r2SCAN+rVV10 gives Ga2GeO5 in P-1 a D_calc of 5.80 g/cm^3, an E_hull (compound itself excluded from the hull) of 18 meV per atom and an atomization energy per atom of 5.08 eV per atom. In the lab, Ga2GeO5 (Pnnm) shows a density of 4.98 g/cm³.
an optimally tuned hybrid (PBE-based) predicts that Ga3SiCN3 in P3m1 has a tuned short-range Fock exchange fraction α of 24.2 % and a position variance ⟨r²⟩ − ⟨r⟩² of the tuning Wannier function of 2.26 Å².
r2SCAN gives La2RuInC in P4/mmm a R at λ = 450 nm of 52 %, a R at λ = 550 nm of 55 %, a R at λ = 633 nm of 59 % and a R at λ = 650 nm of 59 %.
r2SCAN gives HfNbAg2Ge4 in P4mm a volume-specific absorption cross-section σ_abs/V of a small sphere in H₂O (400–700 nm) of 12 μm²/μm³ and a volume-specific absorption cross-section σ_abs/V of a small sphere in H₂O (700–1350 nm) of 3.2 μm²/μm³.